La<sub>2</sub>CoIr<sub>3</sub>Si<sub>4</sub> [#115], 193Ir Mössbauer spectrum
functional: r²SCAN
mean isomer shift against Ir metal: 0.15 mm/s

Ti<sub>2</sub>CoIrSb<sub>2</sub> [#6], 193Ir Mössbauer spectrum
functional: r²SCAN
mean isomer shift against Ir metal: 0.67 mm/s